DFT results

[r2SCAN and r2SCAN+rVV10] monoclinic Ba₆Te₃Se₂S [C2/m]: low-frequency dielectric constant = 11.9
[DFT-r2SCAN] orthorhombic LaBiAl₂O₆ [Imm2]: low-frequency dielectric constant = 55.2
[r2SCAN+rVV10 and HSE06] monoclinic C₆H₁₂MnN₈O₂ [C2/c]: low-frequency dielectric constant = 4.4
[DFT-PBEsol] tetragonal BaTiN₂ [I4̄2d], under 10 GPa pressure: low-frequency dielectric constant = 18.7
[DFT-r2SCAN] Li8CeO6 [R-3]: low-frequency dielectric constant = 12.2
[r2SCAN+D3(BJ)] LiIrS2 [R-3m]: low-frequency dielectric constant = 26.6
[DFT-PBEsol] tetragonal Rb₂CdZrO₄ [I4̄]: low-frequency dielectric constant = 9.9
[r2SCAN and r2SCAN+rVV10] PbAl(OH)2F3 [P-1]: low-frequency dielectric constant = 11.2
[r2SCAN+U and HSE06] monoclinic Ba₂VO(PO₄)₂ [C2/c]: low-frequency dielectric constant = 8.6
[DFT-PBEsol] tetragonal CsCuC₂ [P4₂/mmc]: low-frequency dielectric constant = 7.3
[r2SCANh] trigonal YHfTaO₆ [P312]: low-frequency dielectric constant = 21.8
[DFT-PBEsol] monoclinic Cs₃RbLi₂P₂ [Pm], +3% strain applied along the [100] axis (remark: doubtful): low-frequency dielectric constant = 15.0